{"compound": "Be2Ge2AsP3", "space_group": "C2, monoclinic", "method": "HSE", "calculated energy gap [eV]": 1.48}